DFT results

* PtMo2Ti3 (P4/mmm), pressurized to 4 GPa: GGA-PBEsol lowest zone-centre optic mode frequency (negative when imaginary) 70.87 cm-1
* Nb4C3N (P4/mmm): PET-MAD-S 1.6 (machine-learned potential) lowest zone-centre optic mode frequency (negative when imaginary) 58.89 cm-1
* GeTiO4 (Cc), biaxially strained by -1% in the (100) plane: HSE12 lowest zone-centre optic mode frequency (negative when imaginary) 17.18 cm-1
* InB3N2As2 (P3m1): HSE06 lowest zone-centre optic mode frequency (negative when imaginary) -124.4 cm-1
* PbO (Pnma), at 2 GPa: LDA lowest zone-centre optic mode frequency (negative when imaginary) 15.50 cm-1
* IrLuF6 (R-3): PET-OMat-S (machine-learned potential) lowest zone-centre optic mode frequency (negative when imaginary) 74.77 cm-1
* Ba2AgCuTe2F2 (P-4m2), at 4 GPa: r²SCAN lowest zone-centre optic mode frequency (negative when imaginary) 17.11 cm-1, average electronic part of the relative permittivity 6.089, zero-frequency electronic refractive index (directional average) 2.468
* Co2RbP2 (I4/mmm): r²SCAN lowest zone-centre optic mode frequency (negative when imaginary) 86.50 cm-1
* ZrCaSb2 (R3m): MACE-MPA-0 (machine-learned potential) lowest zone-centre optic mode frequency (negative when imaginary) 98.49 cm-1
* Sn2Ge3S2Te3 (Cm): PET-MAD-S 1.6 (machine-learned potential) lowest zone-centre optic mode frequency (negative when imaginary) 37.59 cm-1
* HgZnBe2S4 (P-42m), biaxially strained by +1% in the (001) plane: PET-OMAD-S (machine-learned potential) lowest zone-centre optic mode frequency (negative when imaginary) 68.80 cm-1
* BiPtMgLi (F-43m): GGA-PBEsol lowest zone-centre optic mode frequency (negative when imaginary) 80.08 cm-1
* BiSeCl (P6_3mc): HSE06+D3 lowest zone-centre optic mode frequency (negative when imaginary) 13.15 cm-1
* stannite Cu2CdSnS4 (I-42m), +2.4% uniaxial strain along [001]: PET-OMAD-S (machine-learned potential) lowest zone-centre optic mode frequency (negative when imaginary) 61.42 cm-1
* Mg2CaBN3 (P63/mmc): r²SCAN lowest zone-centre optic mode frequency (negative when imaginary) 44.97 cm-1
* Al3GaP2As2 (Pmm2), pressurized to 4.5 GPa: r²SCAN lowest zone-centre optic mode frequency (negative when imaginary) 86.34 cm-1, κl,avg (300 K) 43.71 W/m-K, isotropic average of the lattice thermal conductivity tensor at room temperature in the absence of isotopic disorder 44.22 W/m-K
* CuRhTe4 (P2/m): r²SCAN lowest zone-centre optic mode frequency (negative when imaginary) 59.90 cm-1
* GaSeI (P2_1/m): PBEsol+D3(BJ) (remark: doubtful: it relaxed to a cell whose proportions differ from the given one's by over 8%) lowest zone-centre optic mode frequency (negative when imaginary) 40.13 cm-1
* Mg3BN3 (P4/mmm), +1.2% shear, axes [110] and [001]: GGA-PBEsol lowest zone-centre optic mode frequency (negative when imaginary) 145.0 cm-1, κl,avg (300 K) 15.40 W/m-K, phonon thermal conductivity κph in the plane normal to c at room temperature 17.61 W/m-K, c-axis phonon thermal conductivity κph at room temperature 10.98 W/m-K, isotropic average of the lattice thermal conductivity tensor at room temperature in the absence of isotopic disorder 15.84 W/m-K
* AgLiAu6 (Cmmm), uniaxial [010] strain of +0.75%: MACE-MPA-0 (machine-learned potential) lowest zone-centre optic mode frequency (negative when imaginary) 45.64 cm-1
* PtCo3N (Pm-3m), biaxially strained by +2% in the (001) plane: GGA-PBEsol lowest zone-centre optic mode frequency (negative when imaginary) 99.75 cm-1
* KNaPH (P3m1): GGA-PBEsol lowest zone-centre optic mode frequency (negative when imaginary) 78.92 cm-1, average electronic part of the relative permittivity 4.991, zero-frequency electronic refractive index (directional average) 2.234
* PbGeSi3 (R3m): GGA-PBEsol lowest zone-centre optic mode frequency (negative when imaginary) 32.01 cm-1
* LaSr2Ba (P4/mmm): GGA-PBEsol lowest zone-centre optic mode frequency (negative when imaginary) 32.38 cm-1